Simulation summary

With DFT (r2SCAN), we obtain for Rh3SbTe (Pmc21) an interband ε_2 averaged over 800–2500 nm of 31.
Calculations on Ti6RhAu (Pm-3) with DFT (r2SCAN) yield an interband ε_2 averaged over 800–2500 nm of 57.
Calculations on ZrPtIn5 (P4/mmm) with DFT (r2SCAN) yield an interband ε_2 averaged over 800–2500 nm of 34.
With DFT (r2SCAN), we obtain for Mo2NiPt (Pmmn) an interband ε_2 averaged over 800–2500 nm of 50.
With r2SCAN+rVV10, we obtain for CaCoP (P4/nmm) an interband ε_2 averaged over 800–2500 nm of 31.
Calculations on Pd12Cu3Al (P4/mmm) with DFT (r2SCAN) yield an interband ε_2 averaged over 800–2500 nm of 40.
With DFT (r2SCAN), we obtain for ZrZn2Si (P4/mmm) an interband ε_2 averaged over 800–2500 nm of 16.
With DFT (r2SCAN), we obtain for Sc4CuAl3 (P4/mmm) an interband ε_2 averaged over 800–2500 nm of 28.
With DFT (r2SCAN), we obtain for VNiPt (Pmmm) an interband ε_2 averaged over 800–2500 nm of 38.
With DFT (r2SCAN), we obtain for La2Pt3CuP4 (P-4m2) an interband ε_2 averaged over 800–2500 nm of 29.
With DFT (r2SCAN), we obtain for Ag2Au4Sn (Cmmm) an interband ε_2 averaged over 800–2500 nm of 43.
With DFT (r2SCAN), we obtain for DyRhGe2 (Immm) an interband ε_2 averaged over 800–2500 nm of 27.